Computed values

With r2SCAN+rVV10, we obtain for SbSn5Te4 (I4/m) a Sn 5s electron count per atom (filled states) of 1.8, a Sn 5s-band center vs. EF (occupied states) of -6.35 eV, a Sn 5p electron count per atom (filled states) of 2.1, a Sb 5s electron count per atom (filled states) of 1.6, a Sb 5s-band center vs. EF (occupied states) of -9.18 eV and a Sb 5p electron count per atom (filled states) of 3.4.
Calculations on AlLiSiTe4 (I-4) with the study of doping limits (r2SCAN+rVV10, against HSE06's band edges) yield an EF − EV at the p-type doping limit of 0.58 eV, a depth of the n-type pinning level below the bottom of the conduction band of 0.77 eV and a minimum of the electron and hole doping limits of 0.58 eV.
Calculations on full-Heusler CrFe2Ga with r2SCAN yield an unscreened free-electron (Drude) plasma energy of 3.37 eV, an energy of the lowest-lying plasmon of 16.40 eV, a solar-weighted absorptance of an optically thick sample of 41 %, a visible light transmittance of a 10 nm film of 19 % and an average imaginary part of the interband relative permittivity (800–2500 nm) of 42.
With PBEsol+D3(BJ), we obtain for Rb2GeF4Br2 (I4/mmm) an electron effective mass of 0.60 m₀.
With r2SCAN, we obtain for BiSc4Te4 (C2/m) a volume of 28.5 Å³/atom.
With rVV10, we obtain for ordered In0.75Ga0.25Te0.25Se0.25S0.5 (Cm) an enthalpy of formation of -0.50 eV per atom.
Calculations on IrNdZr (Pnma) with r2SCAN yield a compression modulus of 96 GPa.
With r2SCAN, we obtain for ordered In0.2Ga0.8P0.6As0.4 (Imm2) a volume of 22.3 Å³/atom.
With r2SCAN, we obtain for MgPtGa2 (Cmcm) a modulus of elasticity in shear of 31.4 GPa, an elastic modulus (E) of 85.8 GPa, a Poisson's ratio ν of 0.37, a crystal density of 8.75 g/cc, a bulk modulus of elasticity of 105 GPa and a universal elastic anisotropy (AU) of 2.7.
With r2SCAN shifted to the HSE06 gap, we obtain for Ba9Ca3Mo4N16 (P21) a direct optical absorption onset E_onset at 1 μm⁻¹ of 3.21 eV, a computed absorption onset relative to the band gap of 0.17 eV, a direct optical absorption onset E_onset at 10 μm⁻¹ of 3.54 eV, a direct optical absorption coefficient α at λ = 589 nm of 0.00 per μm and a maximum theoretical PV efficiency for a 0.5-micrometer-thick absorber (direct absorption only) of 2.8 %.
Calculations on Ga2LaMg3 (Cmmm) with r2SCAN yield a net magnetization of 0.00 μB/atom.
Calculations on LaTiPt2Cu (I-4m2) with r2SCAN yield a real part of the relative permittivity at 633 nm of 5.1 and an imaginary dielectric function ε2(633 nm) of 17.
With r2SCAN, we obtain for ErLi2S4Sb (P2/m) an energy separation ΔE to the next valence band of 1.55 eV.
Calculations on cubic MgAl2O4 (100)/orthorhombic SrBi2Ta2O9 (100) with r2SCAN+rVV10 yield a shortest interfacial contact distance of 1.89 Å.
With r2SCAN+D4, we obtain for Cs2CuKP2Rb2 (R-3m) a computed VBM–CBM gap of 1.10 eV.
Calculations on In3Te (P4/mmm) with r2SCAN+rVV10 yield a DOS at the Fermi level of 0.30 per eV per atom.
With HSE06, we obtain for F2Mn (Pa-3) a computed smallest direct band-gap energy Eg,dir of 4.69 eV. In the lab, F2Mn (rutile, P42/mnm) shows a band gap of 9.0 eV.
Calculations on Nb vacancy in LaMg2NbN4 (Pmn21) with r2SCAN with HSE06 band edges (remark: further charges may be stable) yield a number of unpaired electrons in the +3 charge state of 0.00, a number of unpaired electrons in the +1 charge state of 0.00, a number of unpaired electrons in the -1 charge state of 2 and a number of unpaired electrons in the -5 charge state of 0.00.
Calculations on C11H16Cu3N6OS3 (P-1) with r2SCAN+rVV10 yield a hole mass parallel to the c-axis of 0.97 m₀.
Calculations on RuScZr2 (Immm) with r2SCAN yield a compression modulus of 108 GPa.
Calculations on C13H14FNO2S2Si (P-1) with r2SCAN+rVV10 yield a principal component of the electric field gradient at the fluorine site of 30.0 ×10²¹ V/m² and a (Vxx − Vyy)/Vzz at the F site of 0.09.
With r2SCAN+rVV10, we obtain for TlGaSe2 (I4/mcm) a principal component of the electric field gradient at the thallium site of 1.17 ×10²¹ V/m², a (Vxx − Vyy)/Vzz at the Tl site of 0.00, a principal component of the electric field gradient at the gallium site of -1.91 ×10²¹ V/m², a (Vxx − Vyy)/Vzz at the Ga site of 0.00, a magnitude of the Ga quadrupole coupling constant of 7.91 MHz and a frequency of the uppermost Ga NQR line of 3.96 MHz.
Calculations on BaCu2GeS4 (I222) with r2SCAN yield an enthalpy of formation of -0.93 eV per atom.
Calculations on rhombohedral LiPb (11-20)/tetragonal Cu2CdGeTe4 (110) with r2SCAN+rVV10 yield a shortest interfacial contact distance of 2.55 Å and an interface dipole barrier of -0.90 eV.